We ran r2SCAN meta-GGA on Rh₃BaB₂ (space group P6/mmm, hexagonal) and found that its average Ba Bader charge is 1.15 e, its average Rh Bader charge is -0.30 e and its average B Bader charge is -0.12 e. We ran r2SCAN meta-GGA on Fe₄SrNaAs₄ (space group Cmmm, orthorhombic) and found that its average Na Bader charge is 0.86 e, its average Sr Bader charge is 1.47 e, its average Fe Bader charge is 0.51 e and its average As Bader charge is -1.10 e. We ran r2SCAN meta-GGA on In₆RhCa (space group P4/mmm, tetragonal) and found that its average Ca Bader charge is 1.40 e, its average Rh Bader charge is -0.99 e and its average In Bader charge is -0.07 e. We ran r2SCAN+rVV10 on BiYLaAs (space group R3m, rhombohedral) and found that its average La Bader charge is 1.59 e, its average Y Bader charge is 1.76 e, its average Bi Bader charge is -1.57 e and its average As Bader charge is -1.79 e. When Ga₂AgZr₂ (space group P4/mbm, tetragonal) is calculated with r2SCAN meta-GGA, the average Zr Bader charge is 1.38 e, the average Ag Bader charge is -0.90 e and the average Ga Bader charge is -0.93 e. We ran r2SCAN+U on CuPbF₆ (space group P1̄, triclinic) and found that its average Pb Bader charge is 2.53 e, its average Cu Bader charge is 1.50 e and its average F Bader charge is -0.67 e. When stibiocolumbite (NbSbO₄) is calculated with r2SCAN meta-GGA, the average Nb Bader charge is 2.88 e, the average Sb Bader charge is 2.04 e and the average O Bader charge is -1.23 e. We ran r2SCAN meta-GGA on HfPdSr₂O₆ (space group P2₁/c, monoclinic) and found that its average Sr Bader charge is 1.63 e, its average Pd Bader charge is 1.56 e, its average Hf Bader charge is 2.64 e and its average O Bader charge is -1.24 e.